Simulation summary

| Compound | Space group | System | Method | Remark | Result |
|---|---|---|---|---|---|
| K3PuNb2O9 | P-3m1 | - | r2SCAN | - | distance to the next valence band of its spin 0.02 eV |
| ZnNi4O5(101) surface | C2/m, No. 12 | terminated by ZnNi4O5 over ZnNi4O5 | r2SCAN+U | - | filled surface states above valence top 0.11 eV; empty surface states below conduction bottom 0.33 eV; tensile surface stress averaged over directions 3.7 N/m |
| Sc3VIr4 | R-3m, No. 166 | - | SevenNet-0 (machine-learned potential) | - | lowest optical phonon at the zone centre (negative if imaginary) 46.78 cm⁻¹ |
| La2PdZn2 | C2/m, No. 12 | - | r2SCAN | - | elastic constant (C46) 5.1 GPa |
| ordered In0.5Ga0.5VO3 | P2_1, No. 4 | - | r2SCAN+U | - | volume 11.3 Å³/atom |
| Hf4AlSnN2 | P-6m2, No. 187 | - | r2SCAN | - | unscreened plasma energy of free electrons 4.51 eV; least unscreened plasma energy over polarisations 2.98 eV; lowest plasmon 16.71 eV; sunlight absorbed by an opaque piece 43 %; daylight through a 10 nm film 23 %; width of hyperbolic range 0.00 eV |
| ordered MgSe0.5S0.5 | P3m1, No. 156 | F_{Se} center, in the growth regime where the defect forms most readily | r2SCAN with HSE06 band edges | further charges may be stable | formation energy with Fermi level at valence band top (charge +1) -1.56 eV; formation energy with Fermi level at valence band top (charge -1) 5.30 eV |
| BaCuP | P63/mmc | - | r2SCAN | - | bulk modulus 64 GPa |